V₃Se (vanadium selenide) (space group I4̄2m, #121) was studied in PBEsol+DMFT, where its maximum long-time d-shell magnetic moment in the paramagnetic phase equals 0.318 Bohr magnetons, its largest instantaneous d-electron local moment equals 1.934 Bohr magnetons and its quasiparticle mass enhancement equals 1.347.

C₇H₈ClCuN₃O₂ (space group P1̄, #2) was studied in r2SCAN+rVV10, where its zz component of the Cu electric-field-gradient tensor in its principal axis system equals -9.12 ×10²¹ V/m², its ηQ(Cu) equals 0.13, its Cu quadrupolar coupling magnitude equals 48.5 MHz, its highest nuclear quadrupole resonance frequency of copper equals 24.3 MHz, its zz component of the Cl electric-field-gradient tensor in its principal axis system equals 9.86 ×10²¹ V/m² and its ηQ(Cl) equals 0.75.

Cs₂Sr₂SbAsO₆ (space group P3, #143) was studied in r2SCAN, where its density equals 4.65 g/cm³, its signed distance to the hull of all other phases (positive above) equals -10 meV per atom and its cohesive energy (E_coh) equals 4.47 eV per atom.

Within r2SCAN+U shifted to the HSE06 gap, CrIrSbO₆ (space group P4₂nm, #102) is found to have a computed blueshift of the absorption onset from the bandgap of 0.15 eV, a threshold energy for direct absorption of 10 per micrometer of 1.71 eV, an optical absorption coefficient for vertical transitions at a wavelength of 589 nm of 9.1 per μm and a photovoltaic efficiency limit of a 0.5 μm film from direct optical transitions of 24.0 %.

intermetallic TaWCu₂Rh₂ (space group Imm2, #44) was studied in PET-OMat-S (machine-learned potential), where its E_f equals 0.0 eV per atom.

Within r2SCAN, 4H-gold (space group P6₃/mmc, #194) (remark: without LO-TO splitting) is found to have a highest-frequency Γ mode without LO–TO splitting of 143 cm⁻¹.

Within r2SCAN, NaCaAlH₆ (sodium calcium aluminum hydride) (space group F4̄3m, #216) is found to have a highest nuclear quadrupole resonance frequency of hydrogen of 0.027 MHz.

Mg₂Ni(SeO₃)₂Cl₂ (space group C2/m, #12) was studied in r2SCAN+U, where its average net Bader charge per Mg atom equals 1.77 e, its average net Bader charge per Ni atom equals 1.34 e, its average net Bader charge per Se atom equals 2.08 e, its average net Bader charge per Cl atom equals -0.82 e and its average net Bader charge per O atom equals -1.24 e.

Within r2SCAN+rVV10, TaNi₂Te₂S (space group P2₁/m, #11) is found to have an average interband ε₂ between 800 and 2500 nm of 12.

Within r2SCAN, intermetallic MgPdPt (space group Pnma, #62) is found to have a Pd 4d projected DOS at the Fermi level (states/eV per Pd atom) of 0.27 and a Pt 5d projected DOS at the Fermi level (states/eV per Pt atom) of 0.35.

NiZrF6 (space group Fm-3m) (-1.5% biaxial strain in the (001) plane) was studied in r2SCAN, where its maximum local spin moment equals 1.774 Bohr magnetons, its strain energy equals 5.865 meV per atom and its average in-plane normal stress (+ tensile, − compressive) equals -4.094 GPa.

Within r2SCAN+rVV10 with HSE06 band edges, Cu vacancy in La3CuGeSe7 (space group P63) (in the growth that favours it most) (remark: further charges may be stable) is found to have a formation energy with the Fermi level at midgap of -0.02 eV.